formula & symmetry & method & spin polarisation at the Fermi level [%] \\
\hline
Sc7RhCl12 & R-3 & r2SCAN & 91 \\
Ba3GaBi & C2/m & r2SCAN+rVV10 & -67 \\